Computed values

Within r2SCAN with HSE06 band edges, P on Si's site in Os2Si3 (Pbcn) (site 8d at 0.13 0.4 0.4, in the growth that favours it most) is found to have a formation energy with Fermi level in mid gap of 0.40 eV. Within r2SCAN with HSE06 band edges, the H interstitial (Hᵢ) in Cr₂GaRbO₈ (No. 12) (at the chemical potentials of the host's decomposition phases) is found to have a formation energy with Fermi level in mid gap of 0.66 eV. The Li interstitial (Liᵢ) in antifluorite magnesium germanide (at the chemical potential limit most favorable to the defect) was studied in r2SCAN with HSE06 band edges, where its formation energy with Fermi level in mid gap equals 0.16 eV. A Cd antisite on the Hg site (Cd_Hg) in ordered Hg₀.₂₅Cd₀.₇₅Te (No. 121) (at the chemical potential limit most favorable to the defect) was studied in r2SCAN+rVV10 with HSE06 band edges, where its formation energy with Fermi level in mid gap equals -0.02 eV. Within r2SCAN with HSE06 band edges, Ni on Sc's site in Ni2Sc2O7 (Fd-3m) (in equilibrium with the phases into which the crystal would decompose) is found to have a formation energy with Fermi level in mid gap of 1.25 eV. Within r2SCAN with HSE06 band edges, Sn on In's site in In2AlN3 (Cmc21) (in equilibrium with the phases into which the crystal would decompose) is found to have a formation energy with Fermi level in mid gap of -0.65 eV. Within r2SCAN with HSE06 band edges, a Te vacancy (V_Te) in Be₃ZnTe₄ (No. 215) (at the chemical potential limit most favorable to the defect) (remark: further charges may be stable) is found to have a formation energy with Fermi level in mid gap of 2.96 eV. A Cu vacancy (V_Cu) in MgCu₂GeTe₄ (No. 121) (at the chemical potential limit most favorable to the defect) was studied in r2SCAN+rVV10 with HSE06 band edges, where its formation energy with Fermi level in mid gap equals 0.10 eV. Within r2SCAN+rVV10 with HSE06 band edges, Mg on In's site in AgIn2PSe2 (I-4m2) (in the growth that favours it most) is found to have a formation energy with Fermi level in mid gap of 1.16 eV. A Zn antisite on the P site (Zn_P) in Zn₄KP₃ (No. 166) (Wyckoff position 3b at (0, 0, 0.5), most favourable chemical potential limit for the defect) was studied in r2SCAN with HSE06 band edges (remark: further charges may be stable), where its formation energy with Fermi level in mid gap equals 0.68 eV. Within r2SCAN with HSE06 band edges, a vanadium vacancy (Vac_V) in tetragonal zircon bismuth vanadate (at the chemical potential limit most favorable to the defect) is found to have a formation energy with Fermi level in mid gap of 3.07 eV. A Zn vacancy (V_Zn) in ZnCd₂O₃ (No. 44) (at the chemical potential limit most favorable to the defect) was studied in r2SCAN with HSE06 band edges (remark: further charges may be stable), where its formation energy with Fermi level in mid gap equals 4.27 eV. Within r2SCAN with HSE06 band edges, N-site S (S_N) in TaSr₂N₃ (No. 15) (Wyckoff site 8f, x = 0.17, y = 0.34, z = 0.37, optimal growth conditions for forming this defect) is found to have a formation energy with Fermi level in mid gap of 1.42 eV. S vacancy in PdPS (Pbcn) (in the growth that favours it most) was studied in r2SCAN+rVV10 with HSE06 band edges (remark: further charges may be stable), where its formation energy with Fermi level in mid gap equals 2.26 eV. Within r2SCAN+rVV10 with HSE06 band edges, O on Bi's site in Ba2ZnBi2 (Ibam) (in the growth that favours it most) is found to have a formation energy with Fermi level in mid gap of 2.13 eV. Si vacancy in 27R-SiC (R3m) (site 3a at 0 0 0.44, in the growth that favours it most) was studied in r2SCAN with HSE06 band edges, where its formation energy with Fermi level in mid gap equals 5.84 eV. Bi-site Pb (Pb_Bi) in α-bismuth tantalate (at the chemical potential limit most favorable to the defect) was studied in r2SCAN with HSE06 band edges (remark: further charges may be stable), where its formation energy with Fermi level in mid gap equals 0.16 eV. Te vacancy in Cu2InAlTe4 (I-4) (in the growth that favours it most) was studied in r2SCAN+rVV10 with HSE06 band edges, where its formation energy with Fermi level in mid gap equals 2.08 eV. The H interstitial (Hᵢ) in ScAgBaSe₃ (No. 11) (at the chemical potential limit most favorable to the defect) was studied in r2SCAN+rVV10 with HSE06 band edges, where its formation energy with Fermi level in mid gap equals 1.71 eV. Mg-site Al (Al_Mg) in ordered MgTe₀.₂₅Se₀.₇₅ (No. 160) (Wyckoff 3a (0, 0, 0), at the chemical potential limit that most favors the defect) was studied in r2SCAN+rVV10 with HSE06 band edges (remark: further charges may be stable), where its formation energy with Fermi level in mid gap equals -0.18 eV. Within r2SCAN with HSE06 band edges, Si-site As (As_Si) in cadmium silicon phosphide (No. 122) (at the chemical potential limit most favorable to the defect) is found to have a formation energy with Fermi level in mid gap of 1.11 eV. An O vacancy (V_O) in C₁₇H₁₇ClN₂O₃ (No. 2) (Wyckoff position 2i (0.36, 0.1, 0.65), chemical potentials set by the decomposition products) was studied in r2SCAN+rVV10 with HSE06 band edges (remark: Its formation energy is below zero at every Fermi level, so either the crystal takes up this defect in bulk, or a competing phase that would limit it isn't listed), where its formation energy with Fermi level in mid gap equals -0.43 eV. Zr on Sc's site in ScSb3Te6 (R-3m) (in the growth that favours it most) was studied in r2SCAN+rVV10 with HSE06 band edges (remark: further charges may be stable), where its formation energy with Fermi level in mid gap equals 0.53 eV. Al-site La (La_Al) in YAG (YAG) (No. 230) (Wyckoff 16a (0, 0, 0), at the chemical potential limit that most favors the defect) was studied in r2SCAN with HSE06 band edges (remark: further charges may be stable), where its formation energy with Fermi level in mid gap equals 3.08 eV. N-site Si (Si_N) in yttrium carbodiimide (No. 167) (at the chemical potentials of the host's decomposition phases) was studied in r2SCAN with HSE06 band edges (remark: further charges may be stable), where its formation energy with Fermi level in mid gap equals 6.10 eV. Within r2SCAN+rVV10 with HSE06 band edges, a Mg vacancy (V_Mg) in MgCaBaSbP (No. 36) (at the chemical potential limit most favorable to the defect) (remark: further charges may be stable) is found to have a formation energy with Fermi level in mid gap of 1.75 eV. Cd-site In (In_Cd) in ordered Cd₀.₅Zn₀.₅Te (No. 156) (at the chemical potential limit most favorable to the defect) was studied in r2SCAN+rVV10 with HSE06 band edges, where its formation energy with Fermi level in mid gap equals 0.16 eV. Within r2SCAN with HSE06 band edges, a Cu vacancy (V_Cu) in monoclinic copper germanium sulfide (Wyckoff 4a (0, 0.08, 0), at the chemical potential limit that most favors the defect) is found to have a formation energy with Fermi level in mid gap of 0.27 eV. A Te antisite on the Cd site (Te_Cd) in ordered Mg₀.₁₂₅Cd₀.₈₇₅Te (No. 216) (Wyckoff position 4b at (0.5, 0.5, 0.5), most favourable chemical potential limit for the defect) was studied in r2SCAN+rVV10 with HSE06 band edges, where its formation energy with Fermi level in mid gap equals 1.62 eV. A K vacancy (V_K) in cubic potassium antimonide (8c site (0.25, 0.25, 0.25), most favorable growth conditions for this defect) was studied in r2SCAN+rVV10 with HSE06 band edges (remark: further charges may be stable), where its formation energy with Fermi level in mid gap equals -0.20 eV. Within r2SCAN with HSE06 band edges, Y on Al's site in Y4Al2O9 (P21/c) (site 4e at 0.35 0.68 0.89, in the growth that favours it most) is found to have a formation energy with Fermi level in mid gap of 1.73 eV. Hg-site Li (Li_Hg) in SnHgCu₂SeS₃ (No. 8) (at the chemical potential limit most favorable to the defect) was studied in r2SCAN with HSE06 band edges, where its formation energy with Fermi level in mid gap equals 0.30 eV.